Computed values

r²SCAN predicts that orthorhombic Sc₂Te [Pnma] has a computed band-gap energy of 0.00 eV.

r²SCAN+rVV10 predicts that C6H14ClGdN10O7 [P-1] has a NN H–Cl separation of 2.14 Å and a NN Gd–O separation of 2.36 Å.